Calculations on P-62m TaN(11-20) on Pm-3m SrTiO3(100) with r2SCAN+rVV10 with HSE06 band edges (remark: this method failed a lab check: a barrier's change between two metals on one substrate) yield an electron injection barrier of 0.31 eV and a hole injection barrier of 3.03 eV.

With r2SCAN with HSE06 band edges, we obtain for TiB on c-BN(110) (remark: this method failed its lab check) an electron injection barrier of 3.33 eV and a hole injection barrier of 2.45 eV.

With r2SCAN with HSE06 band edges, we obtain for a ZrZn2/β-Ga2O3(001) Schottky junction (remark: this method failed its lab check) an electron injection barrier of 0.01 eV and a hole injection barrier of 4.17 eV.

Calculations on a Ta2AlC/InGaP2(110) Schottky junction with r2SCAN with HSE06 band edges (remark: this method failed its lab check) yield an electron injection barrier of 0.56 eV and a hole injection barrier of 1.17 eV.

With r2SCAN with HSE06 band edges, we obtain for a ZrW2/ZnO(10-10) Schottky junction (remark: this method failed its lab check) an electron injection barrier of -0.09 eV and a hole injection barrier of 2.59 eV.

With r2SCAN with hybrid band edges, we obtain for amorphous Ti1O1.45N0.36 on GaAs (remark: a learned potential made the glass; this method failed its lab check) an electron tunneling barrier of 0.37 eV and a hole tunneling barrier of 1.835 eV.

Calculations on an I4/mmm In(110) contact to F-43m BN(110) with r2SCAN+rVV10 with HSE06 band edges (remark: this method failed a lab check: a barrier's change between two metals on one substrate) yield an electron injection barrier of 2.51 eV and a hole injection barrier of 3.28 eV.

With r2SCAN with HSE06 band edges, we obtain for IrO2 on GaP(001) (remark: this method failed a lab check: a barrier's change between two contacts on one III–V crystal; this method failed a lab check: a barrier's change between two nitrides or other such compounds on Si or Ge) an electron injection barrier of 1.46 eV and a hole injection barrier of 0.77 eV.

Calculations on ScSi on Si(001), with segregated W with r2SCAN with HSE06 band edges (remark: this method failed its lab check) yield an electron injection barrier of 0.24 eV and a hole injection barrier of 0.88 eV.

With r2SCAN with hybrid band edges, we obtain for a-B0.6Lu0.4O1.5 deposited on GaN (remark: a learned potential made the glass; this method failed a lab check: barrier for electrons) an electron tunneling barrier of 3.19 eV.

Calculations on Cr on AlP(001) with r2SCAN with HSE06 band edges (remark: this method failed a lab check: a barrier's change between two contacts on one III–V crystal; this method failed a lab check: a barrier's change between two nitrides or other such compounds on Si or Ge) yield an electron injection barrier of 0.75 eV and a hole injection barrier of 1.50 eV.

Calculations on an I4/mmm NbPd3(112) contact to F-43m BAs(110) with r2SCAN+rVV10 with HSE06 band edges (remark: this method failed a lab check: a barrier's change between two metals on one substrate) yield an electron injection barrier of 1.24 eV and a hole injection barrier of 0.517 eV.

Calculations on an Yb/CdZnTe2(001) Schottky junction with r2SCAN with HSE06 band edges (remark: this method failed a lab check: a barrier's change between two contacts on one III–V crystal; this method failed a lab check: a barrier's change between two nitrides or other such compounds on Si or Ge) yield an electron injection barrier of -0.23 eV and a hole injection barrier of 1.71 eV.

With r2SCAN with hybrid band edges, we obtain for a-Al0.6P0.4O1.16N0.5 deposited on 4H-SiC (remark: a learned potential made the glass; this method failed a lab check: barrier for electrons) an electron tunneling barrier of 1.893 eV.

With r2SCAN with HSE06 band edges, we obtain for a CoSi2/InGaP2(110) Schottky junction (remark: this method failed a lab check: a barrier's change between two contacts on one III–V crystal; this method failed a lab check: a barrier's change between two nitrides or other such compounds on Si or Ge) an electron injection barrier of 0.99 eV and a hole injection barrier of 0.74 eV.

Calculations on a-Nd2Ti2O7 deposited on single-layer WSe2 with r2SCAN with hybrid band edges (remark: a learned potential made the glass; this method failed its lab check; 4f levels left out) yield an electron tunneling barrier of 1.732 eV and a hole tunneling barrier of 1.704 eV.

With r2SCAN+rVV10 with HSE06 band edges, we obtain for a Fm-3m Cu(111) contact to Pnma LaAsTe(101) (remark: this method failed a lab check: a barrier's change between two metals on one substrate) an electron injection barrier of 0.13 eV.

With r2SCAN+rVV10 with HSE06 band edges, we obtain for Fm-3m TaC(100) on I-4 BPO4(100) (remark: this method failed a lab check: a barrier's change between two metals on one substrate) an electron injection barrier of 1.21 eV and a hole injection barrier of 8.43 eV.

Calculations on a Pm-3m Ni3Si(111) contact to P63/mmc GaS(0001) with r2SCAN+rVV10 with HSE06 band edges (remark: this method failed a lab check: a barrier's change between two metals on one substrate) yield an electron injection barrier of 0.542 eV and a hole injection barrier of 1.74 eV.

With r2SCAN+rVV10 with HSE06 band edges, we obtain for a Fm-3m Al(110) contact to P212121 GeF2(011), lattice match 3 (remark: this method failed a lab check: a barrier's change between two metals on one substrate) an electron injection barrier of 2.24 eV and a hole injection barrier of 2.90 eV.

Calculations on a ScNiSi/Ge(111) Schottky junction with r2SCAN with HSE06 band edges (remark: this method failed its lab check) yield an electron injection barrier of -0.01 eV and a hole injection barrier of 0.67 eV.

Calculations on a P63/mmc MnAs(10-11) contact to P63/mmc BN(0001), lattice match 2 with r2SCAN+rVV10 with HSE06 band edges (remark: this method failed a lab check: a barrier's change between two metals on one substrate) yield an electron injection barrier of 1.35 eV and a hole injection barrier of 4.16 eV.

Calculations on a P21/m MoTe2(001) contact to Pmn21 Ag3PS4(110) with r2SCAN+rVV10 with HSE06 band edges (remark: this method failed a lab check: a barrier's change between two metals on one substrate) yield an electron injection barrier of 1.69 eV and a hole injection barrier of 0.604 eV.

With r2SCAN+rVV10 with HSE06 band edges, we obtain for a Fm-3m NbN(100) contact to F-43m AlSb(100) (remark: this method failed a lab check: a barrier's change between two metals on one substrate) an electron injection barrier of 1.07 eV and a hole injection barrier of 0.480 eV.